Simulation summary

- Ga₈Pd₂Rh (space group C2/m): DFT-r2SCAN reflectivity (450 nm) 57 %, reflectivity (550 nm) 61 %, reflectivity (633 nm) 63 %, reflectivity (650 nm) 64 %
- SnPtSc₂ (space group P4/mmm): DFT-r2SCAN density of states at the Fermi level with spin-orbit coupling 0.46 per eV per atom
- PtLa₂BaO₅ (space group P4/mbm), self-localized electron: DFT-r2SCAN stabilisation energy of the self-trapped state 0.69 eV, level position below the CBM 1.92 eV, lattice distortion energy 1.23 eV, hopping energy barrier E_hop 0.44 eV
- Nd3RuO7 (space group Amm2): DFT-r2SCAN hole effective mass along b 26 m₀, hole eff. mass (c direction) 34 m₀
- cubic perovskite rubidium zinc fluoride: DFT-r2SCAN ΔE_f -2.82 eV per atom
- Ni₈IrCoNb₂ (space group P4̄m2), -1.6% uniaxial strain along [100]: DFT-r2SCAN net spin moment 0.34 μB/atom
- C₂₂H₃₂N₂O₁₁ (space group P1): DFT-HSE06 theoretical band gap E_g 5.52 eV
- Bi₃Ir (space group Im3̄): Meep, on r²SCAN image contrast of the mask's dense lines 92.9 %, mask-induced best-focus difference between two pitches 12.4 nm
- PtPdRhZr (space group Pmmm): DFT-r2SCAN worst-axis ρ_0λ 12.7 ×10⁻¹⁶ Ω m²
- B4N2PSb (space group Cm): RPA@r²SCAN ΔE_f 0.05 eV per atom
- Sn(100) on Sn-ended SrSnO3(010) (orthorhombic perovskite structure): r²SCAN+rVV10 with HSE06 band edges φ_Bn 0.712 eV
- ZrMgAc₂O₆ (space group P2₁/c): DFT-r2SCAN E_hull 0.0 meV atom⁻¹, cohesive energy (E_coh) 6.74 eV per atom, crystallographic density D_x 7.99 g cm⁻³, ΔE_f with SOC -3.590 eV per atom